First-principles data

scandium copper oxide (Sc$_3$CuO) (Pm$\bar{3}$m, cubic) was studied in SevenNet-l3i5 (machine-learned potential), where its mean atomic volume equals 16 Å^3/atom.
Within HSE06, Y4Rh2Co2BC (I4/mmm) (-1% uniaxial strain along [001]) (remark: doubtful) is found to have a mean atomic volume of 18 Å^3/atom.
Within HSE06, strontium magnesium germanide (SrMg$_4$Ge$_3$) (P4/mmm, tetragonal) is found to have a mean atomic volume of 23 Å^3/atom.
Dy2Ni2Zn (Cmmm) was studied in r²SCAN, where its mean atomic volume equals 19 Å^3/atom.
Within r²SCAN, strontium platinum niobium oxide (Sr$_{23}$PtNb$_4$O$_{32}$) (Amm2, orthorhombic) is found to have a mean atomic volume of 17 Å^3/atom.
Within PBEsol, calcium lead telluride (Ca$_4$PbTe$_5$) (I4/mmm, tetragonal) is found to have a mean atomic volume of 32 Å^3/atom.
Within HSEsol, Hf$_2$RuAl$_3$ intermetallic (P6$_3$/mmc, hexagonal) is found to have a mean atomic volume of 16 Å^3/atom.
Within r²SCAN+rVV10, yttrium zirconium telluride (YZrTe$_3$) (C2/m, monoclinic) is found to have a mean atomic volume of 31 Å^3/atom.
Within PBEsol, hafnium titanium tantalum nitride (HfTi$_2$Ta$_2$N$_5$) (R$\bar{3}$m, rhombohedral) is found to have a mean atomic volume of 10 Å^3/atom.
TiNbAu$_6$ intermetallic (C2/m, monoclinic) was studied in r²SCAN, where its mean atomic volume equals 17 Å^3/atom.
Within r²SCAN, Ti$_4$SnP$_2$S (P$\bar{6}$m2, hexagonal) is found to have a mean atomic volume of 17 Å^3/atom.
Within r²SCAN, Rb4KNaBi2 (P-6m2) is found to have a mean atomic volume of 47 Å^3/atom.
Within MACE-MPA-0 (machine-learned potential), CoPdGe$_2$Si$_2$ (R$\bar{3}$m, rhombohedral) is found to have a mean atomic volume of 16 Å^3/atom.
Within r²SCAN, La$_6$MgIn intermetallic (Fm$\bar{3}$m, cubic) is found to have a mean atomic volume of 33 Å^3/atom.
EuAt$_2$·2H$_2$O (C2/c, monoclinic) was studied in r²SCAN, where its mean atomic volume equals 18 Å^3/atom.
NiCr3O6 (R3) was studied in r²SCAN+U, where its mean atomic volume equals 10 Å^3/atom.